DFT results

tetragonal Ti7Al13 (P4/mmm, #123) | r2SCAN (remark: the magnetic order is undecided) | net magnetic moment μ 0.05 μ_B/atom